Calculated properties

ReOBr4 (I4/m) | r²SCAN+rVV10 | unscreened free-electron (Drude) plasma energy 0.71 eV | solar absorptivity of the opaque material 61 % | width of the hyperbolic region 1.07 eV | average interband dielectric loss factor ε″ over the 800–2500 nm band 8.8
Hf2GaN (R3m) | r2SCAN | unscreened free-electron (Drude) plasma energy 4.39 eV | minimum Drude plasma frequency over polarization directions 3.32 eV | first (lowest) plasmon energy 15.60 eV | solar absorptivity of the opaque material 46 % | light transmittance τ_v of a 10 nm layer 25 % | width of the hyperbolic region 0.00 eV
MoCoB3 (#63) | r2SCAN | unscreened free-electron (Drude) plasma energy 4.39 eV | minimum Drude plasma frequency over polarization directions 3.37 eV | localized surface plasmon resonance quality factor −ε_1/ε_2 at 633 nm 0.01 | solar absorptivity of the opaque material 38 % | light transmittance τ_v of a 10 nm layer 17 % | width of the hyperbolic region 0.00 eV
Ni4ZnN (#15) | r2SCAN | unscreened free-electron (Drude) plasma energy 2.97 eV | minimum Drude plasma frequency over polarization directions 2.50 eV | localized surface plasmon resonance quality factor −ε_1/ε_2 at 633 nm 0.09 | solar absorptivity of the opaque material 44 % | light transmittance τ_v of a 10 nm layer 26 % | width of the hyperbolic region 0.00 eV
TaNb4Cu4Si4 (I4/m) | r2SCAN | unscreened free-electron (Drude) plasma energy 2.55 eV | minimum Drude plasma frequency over polarization directions 2.42 eV | first (lowest) plasmon energy 19.54 eV | solar absorptivity of the opaque material 45 % | light transmittance τ_v of a 10 nm layer 24 % | width of the hyperbolic region 0.00 eV
BaMgPtZn2 (#44) | r2SCAN | unscreened free-electron (Drude) plasma energy 4.64 eV | minimum Drude plasma frequency over polarization directions 4.11 eV | first (lowest) plasmon energy 10.59 eV | localized surface plasmon resonance quality factor −ε_1/ε_2 at 633 nm 1.1 | solar absorptivity of the opaque material 31 % | light transmittance τ_v of a 10 nm layer 38 %
BaAg3Sb2 (#164) | r²SCAN+rVV10 | unscreened free-electron (Drude) plasma energy 3.37 eV | minimum Drude plasma frequency over polarization directions 2.90 eV | first (lowest) plasmon energy 11.31 eV | solar absorptivity of the opaque material 57 % | light transmittance τ_v of a 10 nm layer 37 % | width of the hyperbolic region 0.09 eV
In4GaBi (#71) | r2SCAN | unscreened free-electron (Drude) plasma energy 5.53 eV | minimum Drude plasma frequency over polarization directions 5.01 eV | first (lowest) plasmon energy 11.28 eV | localized surface plasmon resonance quality factor −ε_1/ε_2 at 633 nm 1.2 | solar absorptivity of the opaque material 18 % | light transmittance τ_v of a 10 nm layer 12 %
Sr3Pt2Ga9 (#71) | r2SCAN | unscreened free-electron (Drude) plasma energy 3.65 eV | minimum Drude plasma frequency over polarization directions 2.43 eV | first (lowest) plasmon energy 13.27 eV | localized surface plasmon resonance quality factor −ε_1/ε_2 at 633 nm 0.19 | solar absorptivity of the opaque material 39 % | light transmittance τ_v of a 10 nm layer 23 %
Ta3Fe2Ru (#123) | r2SCAN | unscreened free-electron (Drude) plasma energy 4.25 eV | minimum Drude plasma frequency over polarization directions 3.09 eV | first (lowest) plasmon energy 21.90 eV | solar absorptivity of the opaque material 43 % | light transmittance τ_v of a 10 nm layer 18 % | width of the hyperbolic region 0.00 eV
YAg2Zn (#63) | r2SCAN | unscreened free-electron (Drude) plasma energy 5.03 eV | minimum Drude plasma frequency over polarization directions 4.81 eV | first (lowest) plasmon energy 10.55 eV | localized surface plasmon resonance quality factor −ε_1/ε_2 at 633 nm 1.2 | solar absorptivity of the opaque material 28 % | light transmittance τ_v of a 10 nm layer 41 %
La2SnBi4 (I4/mmm) | r²SCAN+rVV10 | unscreened free-electron (Drude) plasma energy 5.44 eV | minimum Drude plasma frequency over polarization directions 3.91 eV | first (lowest) plasmon energy 12.64 eV | localized surface plasmon resonance quality factor −ε_1/ε_2 at 633 nm 0.23 | solar absorptivity of the opaque material 34 % | light transmittance τ_v of a 10 nm layer 27 %
Ti3PS3 (#214) | r2SCAN | unscreened free-electron (Drude) plasma energy 0.97 eV | first (lowest) plasmon energy 20.81 eV | solar absorptivity of the opaque material 52 % | light transmittance τ_v of a 10 nm layer 41 % | average interband dielectric loss factor ε″ over the 800–2500 nm band 33
Ni2Cu (#164) | r2SCAN | unscreened free-electron (Drude) plasma energy 6.75 eV | minimum Drude plasma frequency over polarization directions 6.44 eV | first (lowest) plasmon energy 4.93 eV | photon-energy span of the clear window above the plasmon 0.00 eV | localized surface plasmon resonance quality factor −ε_1/ε_2 at 633 nm 0.68 | solar absorptivity of the opaque material 28 %
Mg2Pd5Au2 (#12) | r2SCAN | unscreened free-electron (Drude) plasma energy 4.81 eV | minimum Drude plasma frequency over polarization directions 4.48 eV | localized surface plasmon resonance quality factor −ε_1/ε_2 at 633 nm 0.44 | solar absorptivity of the opaque material 35 % | light transmittance τ_v of a 10 nm layer 27 % | width of the hyperbolic region 0.00 eV
Sc2Ti2Ge2C (#139) | r2SCAN | unscreened free-electron (Drude) plasma energy 2.35 eV | first (lowest) plasmon energy 17.04 eV | solar absorptivity of the opaque material 52 % | light transmittance τ_v of a 10 nm layer 26 % | width of the hyperbolic region 0.00 eV | average interband dielectric loss factor ε″ over the 800–2500 nm band 22
Ca2Zn5Al (#63) | r2SCAN | unscreened free-electron (Drude) plasma energy 4.22 eV | minimum Drude plasma frequency over polarization directions 3.33 eV | first (lowest) plasmon energy 12.07 eV | localized surface plasmon resonance quality factor −ε_1/ε_2 at 633 nm 0.82 | solar absorptivity of the opaque material 29 % | light transmittance τ_v of a 10 nm layer 31 %
YCuSi (#109) | r2SCAN | unscreened free-electron (Drude) plasma energy 4.16 eV | minimum Drude plasma frequency over polarization directions 4.10 eV | first (lowest) plasmon energy 14.89 eV | localized surface plasmon resonance quality factor −ε_1/ε_2 at 633 nm 0.71 | solar absorptivity of the opaque material 45 % | light transmittance τ_v of a 10 nm layer 52 %
Sc6Sn2BiTe3 (#12) | r²SCAN+rVV10 | unscreened free-electron (Drude) plasma energy 3.03 eV | minimum Drude plasma frequency over polarization directions 2.95 eV | first (lowest) plasmon energy 15.76 eV | solar absorptivity of the opaque material 57 % | light transmittance τ_v of a 10 nm layer 34 % | width of the hyperbolic region 0.00 eV
Au3Ga (Cmcm) | r2SCAN | unscreened free-electron (Drude) plasma energy 6.48 eV | minimum Drude plasma frequency over polarization directions 6.06 eV | localized surface plasmon resonance quality factor −ε_1/ε_2 at 633 nm 0.92 | solar absorptivity of the opaque material 25 % | light transmittance τ_v of a 10 nm layer 22 % | width of the hyperbolic region 0.00 eV
SrPt4Zn8 (#139) | r2SCAN | unscreened free-electron (Drude) plasma energy 5.49 eV | minimum Drude plasma frequency over polarization directions 4.33 eV | first (lowest) plasmon energy 12.85 eV | localized surface plasmon resonance quality factor −ε_1/ε_2 at 633 nm 1.3 | solar absorptivity of the opaque material 30 % | light transmittance τ_v of a 10 nm layer 44 %
LaRuGe3 (#107) | r2SCAN | unscreened free-electron (Drude) plasma energy 3.96 eV | minimum Drude plasma frequency over polarization directions 3.46 eV | first (lowest) plasmon energy 15.55 eV | localized surface plasmon resonance quality factor −ε_1/ε_2 at 633 nm 0.02 | solar absorptivity of the opaque material 45 % | light transmittance τ_v of a 10 nm layer 22 %
Ba2Pt3Sn4Ge (#115) | r2SCAN | unscreened free-electron (Drude) plasma energy 3.52 eV | minimum Drude plasma frequency over polarization directions 2.03 eV | first (lowest) plasmon energy 11.80 eV | localized surface plasmon resonance quality factor −ε_1/ε_2 at 633 nm 0.32 | solar absorptivity of the opaque material 40 % | light transmittance τ_v of a 10 nm layer 32 %
Pt2AgAu (#12) | r2SCAN | unscreened free-electron (Drude) plasma energy 7.15 eV | minimum Drude plasma frequency over polarization directions 6.30 eV | localized surface plasmon resonance quality factor −ε_1/ε_2 at 633 nm 0.76 | solar absorptivity of the opaque material 28 % | light transmittance τ_v of a 10 nm layer 29 % | width of the hyperbolic region 0.00 eV